Compound & Symmetry & Functional & Remark & Result \\
\hline
triclinic BaAg2SnSeS3 & #1 & r2SCAN with spin–orbit coupling & The undoped crystal's own electrons and holes change the coefficient by 10 μV/K or more up to 10¹⁸ per cm³ at 900 K, and the second set's often at heavier doping and lower temperature too. Those values hang on the gap, and on giving electrons and holes the same relaxation time. r2SCAN usually makes a gap too narrow. HSE06 gives these bands a gap of 1.21 eV & intrinsic Seebeck coefficient at 600 K -108 μV/K; intrinsic Seebeck coefficient at 900 K -52 μV/K \\
monoclinic NiN2Se2 & #12 & r2SCAN with spin–orbit coupling & The undoped crystal's own electrons and holes change the coefficient by 10 μV/K or more up to 10²⁰ per cm³ at 300 K, up to 10²⁰ at 600 K and up to 10²⁰ at 900 K, and the second set's often at heavier doping and lower temperature too. Those values, of which some even have their sign reversed, hang on the gap, and on giving electrons and holes the same relaxation time. r2SCAN usually makes a gap too narrow. HSE06 gives these bands a gap of 0.30 eV & intrinsic Seebeck coefficient at room temperature -49 μV/K; intrinsic Seebeck coefficient at 600 K -75 μV/K; intrinsic Seebeck coefficient at 900 K -82 μV/K \\
Ca2Sc2Si2O & I4/mmm & r2SCAN with spin–orbit coupling & The undoped crystal's own electrons and holes change the coefficient by 10 μV/K or more up to 10²⁰ per cm³ at 300 K, up to 10²⁰ at 600 K and up to 10²¹ at 900 K, and the second set's often at heavier doping and lower temperature too. Those values, of which some even have their sign reversed, hang on the overlap, and on giving electrons and holes the same relaxation time. r2SCAN can close a real gap & Seebeck tensor component Saa at room temperature without doping -40 μV/K; Seebeck tensor component Saa at 600 K without doping -41 μV/K; Seebeck tensor component Saa at 900 K without doping -30 μV/K; intrinsic Scc(300 K) 42 μV/K; intrinsic Scc(600 K) 69 μV/K; intrinsic Scc(900 K) 81 μV/K \\
tetragonal BiOSe & #139 & HSE06 with spin–orbit coupling & - & intrinsic Seebeck coefficient at 600 K -287 μV/K; intrinsic Seebeck coefficient at 900 K -223 μV/K \\
tetragonal Mg2ZnCrN4 & #121 & r2SCAN with spin–orbit coupling & The undoped crystal's own electrons and holes change the coefficient by 10 μV/K or more up to 10¹⁹ per cm³ at 900 K, and the second set's often at heavier doping and lower temperature too. Those values hang on the gap, and on giving electrons and holes the same relaxation time. r2SCAN usually makes a gap too narrow. HSE06 gives these bands a gap of 1.91 eV & Seebeck tensor component Saa at 600 K without doping -219 μV/K; Seebeck tensor component Saa at 900 K without doping -159 μV/K; intrinsic Scc(600 K) -166 μV/K; intrinsic Scc(900 K) -75 μV/K \\
Sn3SeS2 & P-3m1 & HSE06 with spin–orbit coupling & - & Seebeck tensor component Saa at 600 K without doping -31 μV/K; Seebeck tensor component Saa at 900 K without doping -16 μV/K; intrinsic Scc(900 K) -19 μV/K \\
orthorhombic Zr3Ni4Ge4 & #71 & r2SCAN with spin–orbit coupling & The undoped crystal's own electrons and holes change the coefficient by 10 μV/K or more up to 10²⁰ per cm³ at 300 K, up to 10²¹ at 600 K and up to 10²¹ at 900 K, and the second set's often at heavier doping and lower temperature too. Those values hang on the overlap, and on giving electrons and holes the same relaxation time. HSE06 gives these bands no gap & intrinsic Seebeck coefficient at room temperature 11 μV/K; intrinsic Seebeck coefficient at 600 K 16 μV/K; intrinsic Seebeck coefficient at 900 K 12 μV/K \\
tetragonal Ag2InAlTe4 & #82 & r2SCAN with spin–orbit coupling & The undoped crystal's own electrons and holes change the coefficient by 10 μV/K or more up to 10¹⁸ per cm³ at 900 K, and the second set's often at heavier doping and lower temperature too. Those values hang on the gap, and on giving electrons and holes the same relaxation time. r2SCAN usually makes a gap too narrow. HSE06 gives these bands a gap of 1.32 eV & intrinsic Seebeck coefficient at 600 K -516 μV/K; intrinsic Seebeck coefficient at 900 K -327 μV/K \\